Computed values

[SevenNet-0 (machine-learned potential)] AuLa (Cmcm, orthorhombic): unit-cell volume = 225.7 Å³, number of formula units Z = 4
[DFT-r2SCAN] ZnIrMg4 (I4/mcm, tetragonal): volume of the conventional unit cell (Z = 4) = 458.4 Å³
[DFT-r2SCAN] Ni15VGe4 (P4/mmm, tetragonal): cell volume V (20 atoms) = 219.8 Å³
[PET-OMat-S (machine-learned potential)] TiGeO4 (P2/c, monoclinic): unit cell volume = 120.4 Å³, number of atoms in the cell = 12
[PET-OMAD-S (machine-learned potential)] Sr6SnO8 (Fm-3m): unit-cell volume (60 atoms) = 1023 Å³
[r2SCAN+rVV10] C18H16Ge (C2/c, monoclinic): unit cell volume (140 atoms) = 1438 Å³
[DFT-PBEsol] lead fluorobromide (P4/nmm, tetragonal): unit cell volume = 129.9 Å³, number of atoms in the cell = 6
[HSEsol] SrBe2P2 (I4/mcm): unit cell volume (20 atoms) = 382.0 Å³
[r2SCAN+D3(BJ)] In2TeSe (P1, triclinic): volume of the conventional unit cell (4 atoms) = 119.9 Å³, volume per atom = 29.97 Å³
[DFT-r2SCAN] InRh3Mg2 (Cmmm, orthorhombic): unit cell volume (Z = 2) = 184.0 Å³, volume per atom = 15.33 Å³
[PET-MAD-S 1.6 (machine-learned potential)] Sr2CN2Cl2 (P-3m1, trigonal): volume of the conventional unit cell = 164.1 Å³, number of atoms in the cell = 7
[DFT (LDA)] PtPd5As (P4/mmm): cell volume V (Z = 1) = 105.3 Å³
[DFT-r2SCAN] In9Pd4Ca11 (Cmmm, orthorhombic): volume of the conventional unit cell = 1236 Å³, number of atoms in the cell = 48
[PBE+D3(BJ)] TiWRe2Te8 (Pm, monoclinic): conventional cell volume = 287.5 Å³, number of formula units Z = 1
[DFT-r2SCAN] chalcopyrite cadmium germanium phosphide (I-42d, tetragonal): unit-cell volume (Z = 4) = 359.4 Å³, volume per atom = 22.46 Å³
[DFT-PBEsol] Pd2Pt5W (Fmmm, orthorhombic): volume of the conventional unit cell = 474.7 Å³, number of atoms in the cell = 32
[rev-vdW-DF2] CdCu2GeTeSSe2 (Cm, monoclinic): unit-cell volume (Z = 2) = 389.2 Å³, volume per atom = 24.33 Å³
[WC] matlockite-type BaFI (P4/nmm, tetragonal): cell volume (6 atoms) = 167.9 Å³
[PET-OMAD-S (machine-learned potential)] Zn3Mg2S4Se (Imm2, orthorhombic): unit cell volume = 422.6 Å³, number of formula units Z = 2, volume per atom = 21.13 Å³
[DFT-r2SCAN] AgIr2HfMg2 (P4/mmm, tetragonal): unit-cell volume (6 atoms) = 100.3 Å³
[DFT-PBEsol] YCrO4 (I41/amd): conventional cell volume = 311.6 Å³, number of atoms in the cell = 24
[DFT-r2SCAN] Na2S4O6·2H2O (C2): volume of the unit cell (Z = 2) = 479.5 Å³
[DFT-PBE] TiSnPb2O6 (I4/m, tetragonal): unit-cell volume = 264.4 Å³, number of atoms in the cell = 20, volume per atom = 13.22 Å³
[GFN1-xTB (tight binding)] Ti2S (P6_3/mmc, hexagonal): unit cell volume = 101.0 Å³, number of formula units Z = 2, volume per atom = 16.83 Å³
[PET-OMat-S (machine-learned potential)] cation-ordered wurtzite WZn3N4: unit-cell volume (Z = 2) = 201.7 Å³
[DFT-r2SCAN] Tc2RbCs3O8 (C2/m, monoclinic): cell volume = 624.7 Å³, number of formula units Z = 2
[SevenNet-l3i5 (machine-learned potential)] AlBAs2 (R3m): cell volume (hexagonal axes) = 226.9 Å³, number of atoms in the cell = 12
[r2SCAN+rVV10] ZnGdI5 (C2/m, monoclinic): unit cell volume = 1129 Å³, number of formula units Z = 4, volume per atom = 40.32 Å³
[DFT-r2SCAN] Zr3Co2RuGa3 (P-62m): volume of the unit cell (9 atoms) = 143.5 Å³
[DFT-r2SCAN] CePm2Sm3N6 (C2/m): volume of the unit cell (Z = 2) = 390.0 Å³
[PET-OMat-S (machine-learned potential)] Ta4N5 (I4/m, tetragonal): volume of the unit cell = 203.3 Å³, number of formula units Z = 2, volume per atom = 11.29 Å³
[DFT-r2SCAN] Al3MgLa2 (R-3m, rhombohedral): unit cell volume (hexagonal axes) = 423.2 Å³, number of atoms in the cell = 18